First-principles data

Crystal; Space group; Theory; Remark; Result
InLa2; I4/mmm, #139; PET-OMat-S (machine-learned potential); -; unit cell volume (6 atoms) 188.4 Å³
Pb3Mg2Se2Te3; Immm, #71; PBEsol; -; "unit cell volume 571.7 Å³; number of atoms in the cell 20"
tetragonal YOF; P4/nmm, #129; HSE06; -; unit cell volume (Z = 2) 80.05 Å³
VMnAg5; Cm, #8; PET-OMat-S (machine-learned potential); not the ground state; "unit cell volume 239.2 Å³; number of atoms in the cell 14; volume per atom 17.09 Å³"